{"compound": "Nb3C2As", "space_group": "P63/mmc", "system": "(10-10) surface", "method": "r2SCAN", "remark": "on (10−10), O next to Nb, H to As, at a higher saddle than the lowest, with the bond at 1.47 Å", "r2SCAN transition-state energy for H₂O dissociation [eV]": -0.14}